* B2 AuY (Pm-3m): PBE+D3 energy of formation -0.9 eV per atom
* Al2Rh4CrSc (P4/mmm): r2SCAN meta-GGA mean Bader basin volume (Sc) 9.1 Å³, mean Bader basin volume (Cr) 9.9 Å³, mean Bader basin volume (Rh) 20.3 Å³, mean Bader basin volume (Al) 6.6 Å³
* SnPdRh (P63/mmc): r2SCAN meta-GGA shear modulus 33.5 GPa, Young's modulus 94.6 GPa, Poisson ratio 0.41, density 11.2 g/cm³, hydrostatic bulk modulus 174 GPa, universal anisotropy index 2.1
* Mg2Zn2STe3 (Pmm2), +1% uniaxial strain along [100]: r2SCAN meta-GGA lowest optical phonon at the zone centre (negative if imaginary) 49.63 cm⁻¹, mean electronic relative permittivity 5.974, long-wavelength refractive index (mean over directions) 2.444
* MgRb2SiS4 (I-42m): HSE06 hybrid DFT lowest optical phonon at the zone centre (negative if imaginary) 44.52 cm⁻¹
* wurtzite-derived MoZn3N4: r2SCAN meta-GGA density 5.97 g/cm³, energy above competing phases -128 meV/atom, cohesive energy 4.01 eV/atom
* hafnium trialuminide–SiGe (110) interface: r2SCAN with HSE06 band edges (remark: this method failed its lab check) electron barrier 0.58 eV, hole barrier 0.46 eV
* O3-NaCrO2 (R-3m): r2SCAN with spin–orbit coupling magnetic anisotropy constant 0.25 MJ/m³, magnetic anisotropy energy 0.064 meV per magnetic atom
* Tc3Li6N6HF2 (P63/mmc): HSE06 hybrid DFT density 4.96 g/cm³, energy above competing phases 18 meV/atom
* CaZrCl6 (Fm-3m): rev-vdW-DF2 (remark: without LO-TO splitting) top optical phonon 350 cm⁻¹
* a-Ge40Te37S23 (at.%): r2SCAN+rVV10 (remark: a learned potential made the glass; its conductivities tend to be high) Cahill-Pohl minimum thermal conductivity at 300 K 0.32 W/(m K), Cahill-Pohl minimum thermal conductivity at high temperature 0.32 W/(m K), longitudinal speed of sound 2.60 km/s, transverse speed of sound 1.45 km/s
* hexagonal barium metatitanate, Al_Ti center, site 2a at 0 0 0, in the growth that favours it most: r2SCAN with HSE06 band edges (remark: The perfect crystal gains by a distortion that a defect or a carrier set off in another calculation, so it is probably unstable at 0 K, and these numbers are for the undistorted form) formation energy with Fermi level at valence band top (charge -1) 1.72 eV
* Rb3TeO3F3 (R3): r2SCAN0 calculated smallest direct gap 5.745 eV
* Ag3K7O8 (P1): HSE06 hybrid DFT calculated band gap 2.7 eV
* Sn3GaBa2 (Pmm2): r2SCAN meta-GGA interband ε2 (3 eV) 11, interband ε2 (5 eV) 6.1
* GaSr4Sb4 (P42/nmc): r2SCAN+rVV10 band centre from the Fermi level (filled shells, Sb 5p) -1.26 eV